Simulation summary

Calculations on ZnAg2F4 in I4/mmm with r²SCAN yield an electron effective mass m* of 0.43 m₀. Calculations on Ga2CoMg8 in C2/m with r²SCAN yield a plasma energy of 3.79 eV, a root mean square (RMS) electron velocity on the Fermi surface of 5.51 ×10⁵ m/s, a figure of merit ρ0λ of 20.7 ×10⁻¹⁶ Ω m², a minimum plasma frequency of 3.42 eV, a maximum plasma frequency of 4.12 eV and a resistivity scaling figure of merit ρλ for the best axis of 18.3 ×10⁻¹⁶ Ω m². Calculations on PtLa6Se2S3 in C2/m with r2SCAN+rVV10 yield an EFG Vzz (Se) of 1.23 ×10²¹ V/m² and an asymmetry parameter of the electric field gradient at Se of 0.18. With r2SCAN+SOC, we obtain for ordered SnSe0.5S1.5 in R-3m a formation energy per atom of -0.48 eV atom⁻¹. With r²SCAN, we obtain for OsZrGe in P-62m a bare conduction-electron plasma energy Ep of 4.04 eV, a minimum principal-axis bare plasma energy ħω_p,min of 2.33 eV, a lowest plasmon energy of 20.94 eV, a percentage of solar radiation absorbed by an opaque slab of 47 %, a visible light transmittance of a 10 nm film of 21 % and a hyperbolic spectral bandwidth Δ(ħω) of 0.17 eV. Calculations on the Re(0001)/1L α-In2Se3 (octahedral In down) contact with r2SCAN+rVV10 (remark: the sheet didn't stay whole) yield an unrelaxed W_sep of 2.620 J m-2, a monolayer–substrate separation of 2.11 Å, a contact work function of 5.208 eV and a change in E_vac after adding the 2D layer of -0.912 eV. With PBEsol, we obtain for LaInSeS in Pm (remark: without LO-TO splitting) a highest phonon wavenumber at q = 0 (without LO–TO splitting) of 204 cm-1. Calculations on RuFrCl6 in R-3 with HSE06 (remark: not the ground state; doubtful) yield a hole eff. mass (directional harmonic avg.) of 4.947 m₀.